Simulation summary

1. LiAl7Si2N10 (P21): r2SCAN meta-GGA high-frequency dielectric constant ε<sub>∞</sub> (r2SCAN) 4.17
2. silver thioaluminate (P3m1): r2SCAN meta-GGA high-frequency dielectric constant ε<sub>∞</sub> (r2SCAN) 6.81
3. elpasolite Cs2NaLaBr6 (Fm-3m): r2SCAN meta-GGA high-frequency dielectric constant ε<sub>∞</sub> (r2SCAN) 2.91
4. BiAl(BO3)2 (R-3): r2SCAN meta-GGA high-frequency dielectric constant ε<sub>∞</sub> (r2SCAN) 3.91
5. SrThN<sub>2</sub> (R-3m): r2SCAN meta-GGA high-frequency dielectric constant ε<sub>∞</sub> (r2SCAN) 6.92
6. rubidium tribromide (R-3m): r2SCAN meta-GGA high-frequency dielectric constant ε<sub>∞</sub> (r2SCAN) 3.73
7. Pb2ZnTeO6 (R-3): r2SCAN meta-GGA high-frequency dielectric constant ε<sub>∞</sub> (r2SCAN) 5.48
8. LaWN3 (R3c): r2SCAN meta-GGA high-frequency dielectric constant ε<sub>∞</sub> (r2SCAN) 11.50
9. NaMg<sub>3</sub>InS<sub>5</sub> (C2/m): r2SCAN meta-GGA high-frequency dielectric constant ε<sub>∞</sub> (r2SCAN) 5.24
10. Cs<sub>2</sub>Ni<sub>3</sub>Se<sub>4</sub> (Fmmm): r2SCAN meta-GGA high-frequency dielectric constant ε<sub>∞</sub> (r2SCAN) 7.04
11. KLaGeSe<sub>4</sub> (P2<sub>1</sub>): r2SCAN meta-GGA high-frequency dielectric constant ε<sub>∞</sub> (r2SCAN) 5.35
12. NaInTe2 (I-42d): r2SCAN meta-GGA high-frequency dielectric constant ε<sub>∞</sub> (r2SCAN) 5.73
13. Rb<sub>2</sub>PaTaSe<sub>6</sub> (P6<sub>3</sub>mc): r2SCAN meta-GGA high-frequency dielectric constant ε<sub>∞</sub> (r2SCAN) 9.92
14. La<sub>2</sub>PoI<sub>4</sub> (C2/m): r2SCAN meta-GGA high-frequency dielectric constant ε<sub>∞</sub> (r2SCAN) 6.28
15. barium diiodide (Fm-3m): r2SCAN meta-GGA high-frequency dielectric constant ε<sub>∞</sub> (r2SCAN) 3.60
16. Tl<sub>2</sub>BaSe<sub>2</sub> (P-3m1): r2SCAN meta-GGA high-frequency dielectric constant ε<sub>∞</sub> (r2SCAN) 6.94